First-principles data

We ran WC on VCu in P4/mmm and found that its unit cell volume is 24.15 Å³, its number of formula units Z is 1 and its volume per atom is 12.08 Å³.

When GaAlAsSb in P3m1 is calculated with PET-MAD-S 1.6 (machine-learned potential), the unit cell volume is 103.4 Å³ and the number of formula units Z is 1.

When sodium mercury chloride (NaHgCl<sub>2</sub>) in P4/mmm, no. 123 is calculated with DFT (PBE), the unit cell volume is 104.4 Å³ and the number of atoms in the cell is 4.

We ran DFT (r2SCAN) on Ag2CdSiS4 in I-42m and found that its unit cell volume (Z = 2) is 356.5 Å³.

When AsO<sub>2</sub> in I4<sub>1</sub>/amd, no. 141 is calculated with DFT-LDA, the unit cell volume (12 atoms) is 144.8 Å³.

When the Fe-Pt-Pd-Ni compound Fe<sub>5</sub>Pt<sub>2</sub>PdNi<sub>2</sub> in P4/mmm, no. 123 is calculated with DFT (PBEsol), the unit cell volume is 123.8 Å³ and the number of atoms in the cell is 10.

We ran DFT (PBEsol) on Mg2Ga4SnGeN8 in Amm2 and found that its unit cell volume is 388.6 Å³ and its number of formula units Z is 2.

We ran rev-vdW-DF2 on NbSeTe in P-6m2, no. 187 and found that its unit cell volume (6 atoms) is 145.4 Å³.

When SbPOF<sub>8</sub> in P2<sub>1</sub>/c, no. 14 is calculated with HSE06+D3, the unit cell volume is 670.6 Å³ and the number of atoms in the cell is 44.

When WRuSiGe<sub>3</sub> in Amm2, no. 38 is calculated with LAK, the unit cell volume is 179.1 Å³, the number of formula units Z is 2 and the volume per atom is 14.93 Å³.

When alpha-MnCl<sub>2</sub>·4H<sub>2</sub>O is calculated with r²SCAN+U+rVV10, the unit cell volume (Z = 4) is 613.2 Å³ and the volume per atom is 10.22 Å³.

We ran DFT (r2SCAN) on LaYNi2P2 in P-3m1 and found that its unit cell volume (Z = 1) is 107.5 Å³.